- tetragonal Ca2Pt2Pd2P3 (space group I-4m2): optB88-vdW density of states within about 0.2 eV of the Fermi level 0.427 states/eV per atom
- tetragonal In2GaAlN4 (space group P-42m), (001) biaxial strain, ε = -3%: revTPSS theoretical smallest direct gap 0.691 eV
- trigonal Ba3AlSb2O9 (space group P-3m1): r2SCAN electrons per atom (filled shells, Sb 5p) 1.1, band centre from the Fermi level (filled shells, Sb 5p) -7.30 eV, electrons per atom (filled shells, O 2p) 5.1, band centre from the Fermi level (filled shells, O 2p) -4.73 eV
- tetragonal Ir2Si (space group I4/mmm), keeping the Pt2Si lattice: r²SCAN+SOC density of states within about 0.2 eV of the Fermi level 0.815 states/eV per atom
- Ti2O(0001) [P-3m1]/BN(110) [F-43m] interface: r²SCAN+rVV10 with HSE06 band edges (remark: this method failed a lab check: a barrier's change between two metals on one substrate) electron barrier 3.29 eV, hole barrier 2.51 eV
- cubic Y3Ru4Ge13 (space group Pm-3n), (110) surface plane, terminated by 3 Ge, with Ru2Ge beneath: r2SCAN work function 4.3 eV
- tetragonal Y2MgGa9 (space group P4/mmm): r2SCAN states at the Fermi level per eV per atom of its element (Y 4d) 0.45, states at the Fermi level per eV per atom of its element (Ga 4s) 0.10, states at the Fermi level per eV per atom of its element (Ga 4p) 0.29
- Cs3MnCl5 (space group I4/mcm): HSE06 electronic permittivity 2.58, refractive index 1.61, birefringence 0.002, reflectance below the gap 0.054, electronic polarisability 25.1 Å³ per formula unit
- InAs(110) [F-43m]/As2Te3(201) [C2/m]: r²SCAN+rVV10 with HSE06 band edges valence offset (film less substrate) 0.197 eV, conduction offset (film less substrate) -0.177 eV
- CaFe2O4-type strontium scandate, for T = 300 K: r2SCAN frequency below which heat is carried (50%) 85 cm-1, frequency below which heat is carried (90%) 233 cm-1
- AmI2 (space group P21/c): r²SCAN+rVV10 electrons per atom (filled shells, Am 6d) 1.5, electrons per atom (filled shells, Am 5f) 7.0, band centre from the valence band top (filled shells, Am 5f) -0.22 eV, electrons per atom (filled shells, I 5p) 5.2, band centre from the valence band top (filled shells, I 5p) -3.76 eV
- tetragonal BeGeP2 (space group I-42d), (001) surface plane: r2SCAN surface energy 1.2 J/m2
- hexagonal Ca5Cr3O12Cl (space group P6_3): r²SCAN+U magnetisation 0.039 T
- monoclinic SrCa(O2)2 (space group C2): r²SCAN+rVV10 energy of formation -2.2 eV/atom
- trigonal KTlZrF6 (space group P-31c): HSE06 theoretical least direct gap 6.05 eV, theoretical band gap with spin-orbit coupling 5.84 eV, theoretical least direct gap with spin-orbit coupling 5.84 eV
- tetragonal Ga5SbAs4 (space group I-4): LDA (remark: without LO-TO splitting) top optical phonon 268 cm-1